First-principles data

r²SCAN+rVV10 gives InSb2Se (space group R3m) an unscreened plasma frequency of 3.88 eV, a vF,rms of 6.35 ×10⁵ m/s, a ρ0 × λ of 22.2 ×10⁻¹⁶ Ω m², a lowest plasma frequency ωp of 3.64 eV, a highest plasma frequency ωp in any direction of 3.99 eV and a best-axis ρλ of 21.4 ×10⁻¹⁶ Ω m².
r²SCAN+rVV10 gives TlNpI₆ (space group No. 12) a distance between the nearest neptunium and iodine atoms of 2.92 Å and a distance between the nearest thallium and iodine atoms of 3.34 Å.